[DFT (r2SCAN)] hexagonal ZrAu5 (space group No. 189): elastic constant (C11) = 226 GPa, elastic constant (C12) = 140 GPa, elastic constant (C13) = 108 GPa, elastic constant (C33) = 204 GPa, elastic constant (C44) = 21.8 GPa
[DFT (r2SCAN)] Sc3Ni2In3 (space group P-62m): elastic constant (C11) = 160 GPa, elastic constant (C12) = 71.9 GPa, elastic constant (C13) = 63.6 GPa, elastic constant (C33) = 125 GPa, elastic constant (C44) = 57.4 GPa
[r2SCAN+rVV10] triclinic C16H12N2O4PbS (space group No. 2): elastic constant (C45) = -3.6 GPa, elastic constant (C46) = -2.3 GPa, elastic constant (C56) = 2.8 GPa
[r2SCAN+rVV10 and r2SCAN] monoclinic BiIn3S4 (space group No. 9): elastic constant (C46) = -2.6 GPa
[DFT (r2SCAN)] orthorhombic Mg3Zn3Al8 (space group No. 71): elastic constant (C44) = 29.8 GPa, elastic constant (C55) = 22.8 GPa, elastic constant (C66) = 29.5 GPa
[DFT (r2SCAN)] tetragonal Sc5Co2Ir (space group No. 140): elastic constant (C11) = 139 GPa, elastic constant (C12) = 87.8 GPa, elastic constant (C13) = 78.3 GPa, elastic constant (C33) = 119 GPa, elastic constant (C44) = 21.4 GPa, elastic constant (C66) = 25.3 GPa
[DFT (r2SCAN)] CrW2TeO12 (space group P1): elastic constant (C44) = 60.7 GPa, elastic constant (C55) = 61.0 GPa, elastic constant (C66) = 118 GPa, elastic constant (C14) = -24.9 GPa, elastic constant (C15) = -1.7 GPa, elastic constant (C16) = -1.3 GPa
[DFT (r2SCAN)] Na3MoN3 (space group Cc): elastic constant (C46) = 4.9 GPa
[DFT (r2SCAN)] In2Ta2NbSe6 (space group R32): elastic constant (C11) = 122 GPa, elastic constant (C12) = 30.1 GPa, elastic constant (C13) = 5.9 GPa, elastic constant (C33) = 18.3 GPa, elastic constant (C44) = 13.1 GPa, elastic constant (C14) = 0.2 GPa
[r2SCAN+rVV10] monoclinic NiPSe4 (space group No. 12): elastic constant (C44) = 47.6 GPa, elastic constant (C55) = 28.2 GPa, elastic constant (C66) = 10.1 GPa, elastic constant (C15) = -12.7 GPa, elastic constant (C25) = -9.2 GPa, elastic constant (C35) = -37.8 GPa
[DFT (r2SCAN)] V2W3Cr (space group Cmmm): elastic constant (C11) = 409 GPa, elastic constant (C12) = 235 GPa, elastic constant (C13) = 180 GPa, elastic constant (C22) = 408 GPa, elastic constant (C23) = 180 GPa, elastic constant (C33) = 457 GPa
[DFT (r2SCAN)] CaRu2Si2 (space group I4/mmm): elastic constant (C11) = 252 GPa, elastic constant (C12) = 97.6 GPa, elastic constant (C13) = 75.4 GPa, elastic constant (C33) = 162 GPa, elastic constant (C44) = 65.5 GPa, elastic constant (C66) = 111 GPa
[DFT (r2SCAN)] CaMgPtSn (space group Cmc21): elastic constant (C11) = 126 GPa, elastic constant (C12) = 47.8 GPa, elastic constant (C13) = 60.6 GPa, elastic constant (C22) = 96.8 GPa, elastic constant (C23) = 45.3 GPa, elastic constant (C33) = 102 GPa
[r2SCAN+rVV10] triclinic C10H12ClN3O (space group No. 2): elastic constant (C24) = -3.7 GPa, elastic constant (C25) = 0.0 GPa, elastic constant (C26) = -3.6 GPa, elastic constant (C34) = -5.0 GPa, elastic constant (C35) = -8.6 GPa, elastic constant (C36) = 1.4 GPa
[r2SCAN+rVV10] La6AsP5 (space group C2/m): elastic constant (C11) = 137 GPa, elastic constant (C12) = 40.7 GPa, elastic constant (C13) = 53.1 GPa, elastic constant (C22) = 137 GPa, elastic constant (C23) = 53.2 GPa, elastic constant (C33) = 125 GPa
[DFT (r2SCAN)] monoclinic Ba3Sc2(PO4)4 (space group No. 14): elastic constant (C44) = 29.7 GPa, elastic constant (C55) = 44.7 GPa, elastic constant (C66) = 64.8 GPa, elastic constant (C15) = 2.5 GPa, elastic constant (C25) = 8.9 GPa, elastic constant (C35) = -0.3 GPa
[DFT (r2SCAN)] tetragonal LaPd12 (space group No. 139): elastic constant (C11) = 241 GPa, elastic constant (C12) = 111 GPa, elastic constant (C13) = 125 GPa, elastic constant (C33) = 213 GPa, elastic constant (C44) = 40.7 GPa, elastic constant (C66) = 25.8 GPa
[DFT (r2SCAN)] 2-manganese tetraphosphide: elastic constant (C44) = 95.4 GPa, elastic constant (C55) = 114 GPa, elastic constant (C66) = 173 GPa, elastic constant (C14) = -5.3 GPa, elastic constant (C15) = -15.3 GPa, elastic constant (C16) = 7.0 GPa
[r2SCAN+U] rhombohedral ZnCr2SnO6 (space group No. 146): elastic constant (C15) = 6.2 GPa
[DFT (r2SCAN)] orthorhombic YPd5P2 (space group No. 71): elastic constant (C11) = 184 GPa, elastic constant (C12) = 96.9 GPa, elastic constant (C13) = 115 GPa, elastic constant (C22) = 303 GPa, elastic constant (C23) = 129 GPa, elastic constant (C33) = 212 GPa
[r2SCAN+U] triclinic Mg3Ti9O20 (space group No. 1): elastic constant (C11) = 279 GPa, elastic constant (C12) = 174 GPa, elastic constant (C13) = 104 GPa, elastic constant (C22) = 276 GPa, elastic constant (C23) = 101 GPa, elastic constant (C33) = 277 GPa
[DFT (r2SCAN)] monoclinic Ca2AuP (space group No. 11): elastic constant (C11) = 98.7 GPa, elastic constant (C12) = 38.7 GPa, elastic constant (C13) = 31.0 GPa, elastic constant (C22) = 89.5 GPa, elastic constant (C23) = 45.3 GPa, elastic constant (C33) = 96.8 GPa
[DFT (r2SCAN)] CoIr3 (space group C2/m): elastic constant (C46) = 39.0 GPa
[DFT (r2SCAN)] monoclinic SrIrSn (space group No. 12): elastic constant (C46) = 11.2 GPa